Computed values

crystal, symmetry, theory, result
In4S3, Pnnm, hybrid DFT (HSE06), unit cell volume 739.5 Å³; number of formula units Z 4
tetragonal SnHfSi2O8, "I-4m2, no. 119", WC, unit cell volume 260.2 Å³; number of atoms in the cell 24; volume per atom 10.84 Å³
monoclinic lithium perchlorate, "Cc, no. 9", r2SCAN+rVV10, unit cell volume (Z = 4) 289.9 Å³
tetragonal SnHg2S2Te, "I4/mmm, no. 139", rMS-RPBEl, unit cell volume 304.5 Å³; number of atoms in the cell 12; volume per atom 25.38 Å³